{"compound": "Hf1 O4 Zr1", "space_group": "I4_1/a, tetragonal", "system": "holes", "method": "r2SCAN + SOC", "S (600 K, doping 1e+18 cm⁻³) [μV K⁻¹]": 865, "S (600 K, doping 1e+19 cm⁻³) [μV K⁻¹]": 667, "S (600 K, doping 1e+20 cm⁻³) [μV K⁻¹]": 468, "S (600 K, doping 1e+21 cm⁻³) [μV K⁻¹]": 273}